## Fe₃Te (space group No. 59)
DFT (r2SCAN) results
volume of the unit cell: 140.9 Å³
number of formula units Z: 2

## Ba₂Pt (space group No. 166)
PET-OMAD-S (machine-learned potential) results
cell volume V (hexagonal axes, 9 atoms): 389.2 Å³
volume per atom: 43.25 Å³